Calculated properties

Task: estimate the HSE06 result for LaRhSn [P-62m].
Answer: calculated electronic band gap 0.00 eV
Experiment gives it a band gap of 0 eV (ZrNiAl type, a metal, no gap).

Task: estimate the r²SCAN result for Sc3Au4Si4 [Immm, orthorhombic].
Answer: calculated electronic band gap 0.00 eV

Q: What does vdW-DF2 give for a (10-10) slab of Ba2MgF6 [P-3m1, trigonal] (19.9 Å thin film) (remark: doubtful: the result may have an error that comes from the set-up or the analysis)?
A: The calculated electronic band gap is 4.81 eV.

Task: estimate the HSE06 result for CdSiP2 chalcopyrite ((001) plane strained biaxially by -1%).
Answer: calculated electronic band gap 2.14 eV
Experimentally, unstrained CdSiP2 (chalcopyrite, I-42d) has a band gap of 2.2 eV (298 K).

Task: estimate the DD-PBE0 result for Y4GaN5 [Immm].
Answer: calculated electronic band gap 1.38 eV

Task: estimate the vdW-DF-C09 result for AgH4MoNO4 [I-4, tetragonal].
Answer: calculated electronic band gap 2.90 eV

Task: estimate the MS2 result for KNaLiAg3P2 [R3m, rhombohedral] (lattice parameters set to KNaLiAu3P2 values).
Answer: calculated electronic band gap 0.55 eV

Task: estimate the DSH result for ScSF [Pmmn, orthorhombic].
Answer: calculated electronic band gap 3.55 eV

Q: What does DD-r²SCANH give for TlGaSSe [C2/m, monoclinic]?
A: The calculated electronic band gap is 0.96 eV.

Q: What does r²SCAN+rVV10 give for Li8Ba3Ca3Si4N12 [C2/m]?
A: The calculated electronic band gap is 2.27 eV.

Task: estimate the r²SCAN+rVV10 result for Si2Se3 [R-3, rhombohedral].
Answer: calculated electronic band gap 2.48 eV

Q: What does GGA-PBEsol give for Sr6AsN [C2/m] (-1% uniaxial strain along [100])?
A: The calculated electronic band gap is 0.00 eV.

Q: What does HSE06 give for BaBeCl4 [P21/m, monoclinic]?
A: The calculated electronic band gap is 7.25 eV.

Task: estimate the DD-RSH-CAM result for Cs2UO2Cl4 [C2/m] (+2.25% biaxial strain in the (001) plane, other dimensions held).
Answer: calculated electronic band gap 7.16 eV

Q: What does GW (G0W0 from r²SCAN) give for Sn3Se2S2 [C2/m]?
A: The calculated electronic band gap is 1.20 eV.

Q: What does vdW-DF3-opt1 give for SrCd2PbTeSe3 [Pm, monoclinic]?
A: The calculated electronic band gap is 1.02 eV.

Task: estimate the HSE06 result for Cs2MnAuCl6 [I4/mmm, tetragonal].
Answer: calculated electronic band gap 1.14 eV

Task: estimate the HSE06 result for C18H12AuS12 [P-1, triclinic].
Answer: calculated electronic band gap 0.00 eV

Q: What does HSE06 give for La2NI2F [Ibam, orthorhombic]?
A: The calculated electronic band gap is 3.67 eV.

Task: estimate the HSE06 result for K2ZrI6 [R-3, rhombohedral].
Answer: calculated electronic band gap 2.69 eV

Task: estimate the HSE06 result for Nd4Ni3O10 [P21/c] (remark: 4f levels left out).
Answer: calculated electronic band gap 0.00 eV

Q: What does HSE06 give for Ti3NbN4 [Pm-3m, cubic]?
A: The calculated electronic band gap is 0.00 eV.

Task: estimate the HSE06 result for LaRu3Ni2 [P6/mmm, hexagonal].
Answer: calculated electronic band gap 0.00 eV

Q: What does HSE06 give for CrTi7(CO3)16 [P-1]?
A: The calculated electronic band gap is 2.03 eV.

Task: estimate the HSE06 result for MnAu2F8 [P-1, triclinic].
Answer: calculated electronic band gap 1.30 eV

Q: What does r²SCAN+rVV10 give for Ba11InAs9 [Iba2]?
A: The calculated electronic band gap is 1.18 eV.

Q: What does r²SCAN give for SrCoNi [Imma, orthorhombic]?
A: The calculated electronic band gap is 0.00 eV.

Task: estimate the HSE06 result for YAgUS4 [Imma, orthorhombic].
Answer: calculated electronic band gap 1.84 eV

Task: estimate the HSE06 result for TaCo5Al4 [P4/mmm, tetragonal].
Answer: calculated electronic band gap 0.00 eV

Task: estimate the HSE06 result for Cs2MgCdP2 [P-4m2, tetragonal].
Answer: calculated electronic band gap 1.52 eV

Q: What does HISS+SOC give for La2Ir2Al2Ga [C2/m, monoclinic]?
A: The calculated electronic band gap is 0.00 eV.

Q: What does r²SCAN give for K3NaOs2O8 [P-3m1]?
A: The calculated electronic band gap is 1.25 eV.